Calculated properties

With r2SCAN meta-GGA, we obtain for Hf4RhZn3 (space group P4/mmm) an energy above hull of 28 meV/atom, a cohesive energy of 4.81 eV/atom, a states at Fermi level of 0.38 per eV per atom, an unenhanced Sommerfeld coefficient of 7.20 mJ/(mol K²), a density of 11.99 g/cm³ and a formation energy with spin-orbit coupling of -0.396 eV/atom.

Calculations on GeSbV6 (space group Pm-3) with r2SCAN meta-GGA yield an energy above hull of 16 meV/atom, a cohesive energy of 4.62 eV/atom, a states at Fermi level of 1.00 per eV per atom, an unenhanced Sommerfeld coefficient of 18.96 mJ/(mol K²), a density of 7.39 g/cm³ and a formation energy with spin-orbit coupling of -0.314 eV/atom.